## WS3 (No. 191)
DFT (PBE) results
cell volume V: 336.6 Å³
number of atoms in the cell: 12

## ordered ZnS0.25Se0.5Te0.25 (No. 39)
DFT (PBE) results
volume of the unit cell: 770.8 Å³
number of atoms in the cell: 32
volume per atom: 24.09 Å³

## K2MnI6 (P21/c)
r2SCAN+U+rVV10 results
conventional cell volume (18 atoms): 675.0 Å³
volume per atom: 37.50 Å³

## V2Zn5Pt (No. 21)
PET-OMat-S (machine-learned potential) results
cell volume (16 atoms): 232.0 Å³

## ordered SrZn0.5Cd1.5GeSi (No. 5)
HISS results
cell volume V (20 atoms): 444.3 Å³
volume per atom: 22.22 Å³

## NbW2 (No. 139)
DFT (PBE) results
volume of the unit cell (6 atoms): 100.2 Å³

## Pt4BSi (No. 12)
DFT (PBEsol) results
conventional cell volume (12 atoms): 168.1 Å³
volume per atom: 14.01 Å³

## Tl2Te3 (No. 62)
DFT (r2SCAN) results
cell volume V (Z = 4): 722.8 Å³

## IrNiSi (No. 216)
SevenNet-l3i5 (machine-learned potential) results
cell volume V (Z = 4): 166.2 Å³
volume per atom: 13.85 Å³

## TaW2Fe9 (No. 166)
DFT (PBE) results
volume of the unit cell (hexagonal axes, Z = 3): 429.8 Å³
volume per atom: 11.94 Å³

## ordered Hg0.25Cd0.75Te (No. 38)
LDA+SOC results
unit cell volume: 527.8 Å³
number of atoms in the cell: 16

## Zr5TiGa2C2 (No. 38)
r2SCAN+SOC results
unit-cell volume: 345.0 Å³
number of formula units Z: 2